Computed values

Ti₄Nb₄Zn (#139) was studied in r²SCAN, where its net spin moment equals 0.00 μB per atom.

hexagonal CdS(101̄0) on a cubic SrF₂(111) substrate was studied in r2SCAN+rVV10, where its interfacial work of separation equals 0.563 J m-2, its shortest interfacial contact distance equals 2.33 Å and its dipole-induced potential shift at the interface equals 0.928 eV.

Within r²SCAN, Ga₅Al₂ (#15) is found to have a stiffness coefficient c46 of -5.8 GPa.

Indium interstitial migration in ZnTe (triply positive) was studied in HSE (remark: In r2SCAN a form with the displaced host atom further from the guest, or the host further rearranged, lies up to 0.9 eV below the lowest compact form), where its migration barrier for 3D diffusion equals 0.64 eV.

V₄GeC₂As (#187) was studied in r²SCAN, where its density of states at the Fermi level equals 0.69 per eV per atom.

Within r2SCAN+rVV10, the 119Sn Mössbauer spectrum of Sn₄As₂P (#121) is found to have an isomer shift (IS) at the Sn site relative to CaSnO₃ or SnO₂ of 2.56 mm/s, an electric quadrupole splitting at the tin nucleus of 0.36 mm/s, an EFG Vzz (Sn) of -4.21 ×10²¹ V/m² and a ηQ(Sn) of 0.35.

Within a dielectric-dependent hybrid+SOC, PbTiO3/NaSbO3 on LaAl0.5Ga0.5O3(001) (remark: this method failed a lab check: barrier for electrons) is found to have a conduction band offset (NaSbO₃ relative to PbTiO₃) of -0.781 eV.

WMo₂SSe₅ (#8) was studied in r2SCAN+rVV10, where its mh* (harmonic average over directions) equals 0.860 m0.

Within r²SCAN, SmRuAsO (#129) is found to have a bare plasma frequency ωpl of 2.72 eV, a Fermi-surface rms average of vF of 4.58 ×10⁵ m/s, a product of resistivity and mean free path of 31.7 ×10⁻¹⁶ Ω m², a minimum plasma frequency of 0.37 eV, a maximum plasma frequency of 3.32 eV and a ρλ product along the best axis of 21.2 ×10⁻¹⁶ Ω m².

MgMn₂F₆ (#136) was studied in r2SCAN+U, where its average net Bader charge per Mg atom equals 1.80 e, its average net Bader charge per Mn atom equals 1.66 e and its average net Bader charge per F atom equals -0.85 e.

Cd2SiS4 (I-42m) was studied in r2SCAN+D4, where its ⟨ε∞⟩ equals 4.852, its n∞ (orientational average) equals 2.203 and its optical birefringence (extraordinary minus ordinary) equals -0.012.

C₈H₅FeNO₂S (#2) was studied in r2SCAN+rVV10, where its electron effective mass at 8° from the a axis equals 5.7 m0, its electron effective mass along a direction 19° from [011] equals 14 m0 and its electron effective mass along a direction 18° from [011̄] equals 26 m0.